Simulation summary

## SrMg2H6 (P-31m)
PET-OMat-S+D3(BJ) (machine-learned potential) results
cell volume V (9 atoms): 113.9 Å³
volume per atom: 12.65 Å³

## RhCo2Fe (I4/mmm)
GGA-PBEsol results
unit-cell volume: 92.01 Å³
number of atoms in the cell: 8

## Sc3NaK2Se6 (Cm)
LDA results
unit cell volume: 571.3 Å³
number of formula units Z: 2
volume per atom: 23.81 Å³

## GeSi3 (Pmm2)
GFN1-xTB (tight binding) results
unit cell volume: 180.4 Å³
number of formula units Z: 2

## Sc4As3S (Cmmm)
r²SCAN+SOC results
unit-cell volume (Z = 2): 317.2 Å³

## AgIO3 (P2_1/c)
r²SCAN results
unit-cell volume (Z = 4): 313.2 Å³

## C6Br6 (P21/c)
rVV10 results
cell volume (Z = 2): 494.2 Å³
volume per atom: 20.59 Å³

## CSe2 (Pa-3)
HSE06+D3 results
unit cell volume: 414.1 Å³
number of atoms in the cell: 12

## La2Si2O7 (C2/m)
HSE results
cell volume (Z = 2): 323.1 Å³

## In3CuLa (I4mm)
PET-MAD-S 1.6 (machine-learned potential) results
unit-cell volume (10 atoms): 234.5 Å³
volume per atom: 23.45 Å³

## RhPd4InSe (P4/mmm)
r²SCAN results
unit-cell volume (7 atoms): 114.2 Å³
volume per atom: 16.31 Å³

## VCu2Zn (P4/mmm)
SCAN+rVV10 results
unit cell volume: 48.44 Å³
number of atoms in the cell: 4

## SnSi2 (C2/m)
GGA-PBE results
conventional cell volume: 299.7 Å³
number of atoms in the cell: 12

## Cu2Sr4O7 (C2/m)
r²SCAN results
volume of the conventional unit cell (Z = 2): 358.8 Å³
volume per atom: 13.80 Å³

## Pt3SSe5 (Cm)
r²SCAN+rVV10 results
volume of the conventional unit cell (Z = 2): 377.5 Å³
volume per atom: 20.97 Å³

## Ga2Ti6C (P-62m)
HSE12s results
cell volume (9 atoms): 131.0 Å³
volume per atom: 14.56 Å³